CoAu8 (space group I4/mmm) was studied in r²SCAN (remark: not the ground state), where its unit-cell volume (18 atoms) equals 306.6 Å³ and its volume per atom equals 17.03 Å³.